F₆FrIr (space group C2/m); r2SCAN; Fr-site V_zz: 12.0 ×10²¹ V/m²; quadrupole asymmetry parameter for francium: 0.43
cubic CaTe (100)/cubic Si (100) interface, coincidence cell 2; r²SCAN+rVV10 with HSE06 band edges; valence-band edge of CaTe above that of Si: -0.688 eV; conduction-band edge of CaTe above that of Si: 0.220 eV
Ga₃Hf₅ (space group P6₃/mcm); r2SCAN; real dielectric function ε_1(633 nm): 6.2; imaginary part of the dielectric function at 633 nm: 24
Cu3CdFe4O12 (space group Im-3); r²SCAN+U; Cu-site V_zz: -13.0 ×10²¹ V/m²; quadrupole asymmetry parameter for copper: 0.19; magnitude of the Cu quadrupole coupling constant: 69.1 MHz; highest pure quadrupole resonance frequency of copper: 34.7 MHz; Cd-site V_zz: -1.19 ×10²¹ V/m²; quadrupole asymmetry parameter for cadmium: 0.00
Ba₃In₂Pd₄ (space group C2/m); r2SCAN; 44 component of the elastic stiffness tensor in Voigt notation: 20.9 GPa; 55 component of the elastic stiffness tensor in Voigt notation: 15.1 GPa; 66 component of the elastic stiffness tensor in Voigt notation: 14.3 GPa; 15 component of the elastic stiffness tensor in Voigt notation: -4.1 GPa; 25 component of the elastic stiffness tensor in Voigt notation: 1.5 GPa; 35 component of the elastic stiffness tensor in Voigt notation: 3.6 GPa
AsPSr₂Zn (space group Cmc2₁), n-type conduction; r²SCAN with spin–orbit coupling; Seebeck coefficient at 900 K and a carrier concentration of 1e+18 cm⁻³: -565 μV K⁻¹; Seebeck coefficient at 900 K and a carrier concentration of 1e+19 cm⁻³: -373 μV K⁻¹; Seebeck coefficient at 900 K and a carrier concentration of 1e+20 cm⁻³: -199 μV K⁻¹; Seebeck coefficient at 900 K and a carrier concentration of 1e+21 cm⁻³: -85 μV K⁻¹
Ti4CrWAl2Ga2 (space group P2/m), 2 + 2 superlattice; r2SCAN; electronic DOS in a window of about ±0.4 eV centered on the Fermi energy: 0.605 states/eV per atom; near-E_F spin polarization: -16.00 %; largest single-site spin moment (m_max): 3.579 Bohr magnetons
Ca₄Te₅Y (space group I4/mmm); r²SCAN+rVV10; volume: 31.1 Å³/atom
Ce₂HfN₅V (space group Cmc2₁); r2SCAN; unsigned on-site spin magnetic moment (V, w/ SOC): 0.52 Bohr magnetons; net μ_spin (SOC): 1.72 μB per formula unit
CGaSbY₄ (space group Cmcm); r2SCAN; shear modulus: 46.9 GPa; E: 116 GPa; Poisson ratio: 0.24; crystal density: 5.28 g/cm^3; bulk modulus (K): 73.0 GPa; universal elastic anisotropy (A_U): 0.57
Hf₂S₃Se₅Sn₂ (space group Cm); HSE06+D3(BJ); volume: 23.5 Å³/atom
O₄RuW (space group I4₁md); SevenNet-0 (machine-learned potential); VRH shear modulus G: 58.42 GPa; Hill-averaged Young's modulus: 161.7 GPa; elastic modulus C11: 411.0 GPa; elastic modulus C12: 76.95 GPa; elastic modulus C13: 205.7 GPa; elastic modulus C33: 292.9 GPa
Bi₃MnNa₄S₈ (space group R3̄m); r2SCAN; unsigned on-site spin magnetic moment (Mn, w/ SOC): 3.99 Bohr magnetons; net μ_spin (SOC): 3.99 μB per formula unit
PdPtRh (space group Pmmn); r2SCAN; interband imaginary permittivity ε″ at 0.5 eV: 306; interband imaginary permittivity ε″ at 0.75 eV: 101; interband imaginary permittivity ε″ at 1 eV: 60; interband imaginary permittivity ε″ at 1.25 eV: 42; interband imaginary permittivity ε″ at 1.5 eV: 34; interband imaginary permittivity ε″ at 2 eV: 22
Ca₂SrTe₃ (space group Immm), absolute temperature 600 K; r²SCAN+rVV10; a-axis lattice thermal conductivity: 3.2 W m⁻¹ K⁻¹; LTC along the b-axis: 3.8 W m⁻¹ K⁻¹; κ_L,c: 3.0 W m⁻¹ K⁻¹
Nb₄Ni₄P₄Ta (space group I4/m); PBEsol+DMFT at 600 K with a fixed double counting; proportion of states on the magnetic ions at the poorer edge of the DMFT band gap, defined as 0 if the gap is absent or set by a broad band: 0.00 %
CrNiV₆ (space group Cmmm); r2SCAN; CIE L*: 82; color coordinate a*: 1; b* coordinate in CIELAB colour space: 5; C* value in CIELAB color space: 5
NaO₃Ru (space group Pnma); r2SCAN; computed band gap: 0.32 eV
AsErOZn (space group P4/nmm), (102) facet; r2SCAN (remark: 4f levels left out); surface IP: 3.88 eV
K₂PbSe₄Sn₂ (space group C2/m); MACE-MPA-0 (machine-learned potential); ΔE_f: -0.73 eV per atom
Mg2GaAsN4 (space group Pmn21), temperature: 300, mass of: Mg, mass: 72.0; Boltzmann equation in r²SCAN, with Mg's mass set to 72; Tr(κ_ph)/3 at T = 300 K from the phonon Boltzmann equation at the r2SCAN level, with one atomic species assigned a different mass: 52.13 W m⁻¹ K⁻¹; maximum directional κ_L at 300 K from the r2SCAN phonon Boltzmann transport equation with one element's mass modified: 57.84 W m⁻¹ K⁻¹; smallest principal component of the lattice thermal conductivity tensor at 300 K from the Boltzmann transport equation with r²SCAN and a modified mass for one element: 42.81 W m⁻¹ K⁻¹; r2SCAN-BTE phonon thermal conductivity anisotropy factor (highest/lowest direction) at 300 K after changing the atomic mass of one element: 1.35; r2SCAN BTE isotope-pure κ_ph at T = 300 K, averaged over directions, with one element assigned a different mass: 57.38 W m⁻¹ K⁻¹; average frequency-normalised phonon broadening at 300 K from Boltzmann transport in r2SCAN with a modified mass for one element: 0.62 %
CrPt₆Y (space group P4/mmm), gold atom occupying a platinum lattice site (AuPt) (next to 8 Pt and 4 Y), 1 out of 24; PBEsol; substitution energy E_sub: 0.38 eV
P63/mmc Cd(0001) on Pm-3m CsBr(110); r²SCAN+rVV10 with HSE06 band edges (remark: this method failed a lab check: a barrier's change between two metals on one substrate); Schottky barrier Φ_n: 2.41 eV; Schottky barrier Φ_p: 3.16 eV
ClMnO₃Sr₂ (space group P4/nmm); r²SCAN+U; μ_0M: 0.42 T; spin polarisation at the Fermi level: 100 %
elpasolite AlH₆K₂Li, barium atom occupying a potassium lattice site (BaK), 1 out of 8; HSE06 (remark: doubtful: it includes the strain energy of another functional's geometry); substitution energy E_sub: 0.14 eV
ITe₂ (space group Pnma); r²SCAN+rVV10; conduction-band density-of-states effective mass: 0.36 m_e; conduction-band effective DOS at 300 K: 5.4e+18 cm^-3; energy offset of the second conduction band from the first: 0.03 eV; hole effective mass: 0.53 m_e; density-of-states mass m_d* for holes: 0.89 m_e; effective density of states in the valence band at 300 K: 2.1e+19 cm^-3
Al₅V (space group P6₃22); SCAN+rVV10; computed band gap: 0.00 eV
B₂CaO₈Si₂ (space group P1̄), absolute temperature 600 K; r2SCAN; 50% thermal conductivity accumulation frequency at 100 nm grain size: 154 cm^-1; 90% thermal conductivity accumulation frequency at 100 nm grain size: 759 cm^-1
BrHSTi (space group R3m), at the lattice parameters of TiSHCl; HSE06+D3; average nearest-neighbour interatomic distance: 2.184 angstrom; mean distance between the bromine site and the 6 closest atoms: 2.603 angstrom
CoIrNiRh (space group R3m); r2SCAN; mean Bader basin volume V_Bader of Co: 10.7 Å3; mean Bader basin volume V_Bader of Ni: 11.3 Å3; mean Bader basin volume V_Bader of Rh: 13.7 Å3; mean Bader basin volume V_Bader of Ir: 14.7 Å3
AgBa₃Cu₅Li (space group P2₁/m); r2SCAN; volume: 25.1 Å³/atom
AsO₆PSc₂ (space group R3m); MS1; m_h* (harmonic average over directions): 5.152 m_e; mixing energy relative to ScAsO₃ and ScPO₃ in the R3m structure: 4.887 meV/atom